Calculated properties

[DFT (r2SCAN)] Ca2Au2Cd3 (space group C2/m): mean distance from the Cd site to its first shell of neighbours = 3.164 Å